Computed values

SnH (P-3m1) | rev-vdW-DF2 | cell volume V (4 atoms): 95.03 Å³
Ge2STe (No. 8) | PET-MAD-S 1.6 (machine-learned potential) (remark: doubtful: it relaxed to a cell whose proportions differ from the given one's by over 8%) | cell volume V: 199.4 Å³ | number of formula units Z: 2 | volume per atom: 24.92 Å³
Ac2TeO6 (P321) | r²SCAN | cell volume V: 423.4 Å³ | number of atoms in the cell: 27
LaYGa2O6 (No. 155) | SevenNet-0 (machine-learned potential) | cell volume V (hexagonal axes): 353.5 Å³ | number of formula units Z: 3
LiGeBiTe3 (No. 156) | HSE06 | cell volume V (Z = 1): 171.9 Å³
KAsSeTe (No. 160) | r²SCAN | cell volume V (hexagonal axes): 350.6 Å³ | number of formula units Z: 3
Ba2PtCoSb2 (P-6m2) | HSEsol (remark: doubtful) | cell volume V (6 atoms): 173.9 Å³
KIrS2 (No. 164) | r²SCAN | cell volume V: 81.34 Å³ | number of formula units Z: 1 | volume per atom: 20.33 Å³
InGa6N4Sb3 (No. 8) | PBEsol | cell volume V: 505.6 Å³ | number of atoms in the cell: 28 | volume per atom: 18.06 Å³
CdZn4S5 (No. 119) | PET-OMAD-S (machine-learned potential) | cell volume V: 404.7 Å³ | number of formula units Z: 2
Lu2Pd2Pb (No. 127) | r²SCAN | cell volume V (Z = 2): 214.0 Å³
vanadyl molybdate (No. 107) | CHGNet 0.3.0 (machine-learned potential) | cell volume V (Z = 2): 242.4 Å³ | volume per atom: 17.31 Å³
VPtS4 (No. 10) | rev-vdW-DF2 | cell volume V: 108.3 Å³ | number of atoms in the cell: 6 | volume per atom: 18.05 Å³
ZrCoCuSi2 (No. 22) | MACE-MPA-0 (machine-learned potential) | cell volume V: 277.5 Å³ | number of atoms in the cell: 20 | volume per atom: 13.87 Å³
HfPtRhIn (No. 216) | SevenNet-0 (machine-learned potential) | cell volume V: 282.5 Å³ | number of formula units Z: 4 | volume per atom: 17.66 Å³
AlB2 (P6/mmm) | r²SCAN | cell volume V (Z = 1): 25.34 Å³